At the r2SCAN level, Ba₂RhBi₂ (space group Imm2) shows a unit cell volume of 374.5 Å³ and a number of formula units Z of 2.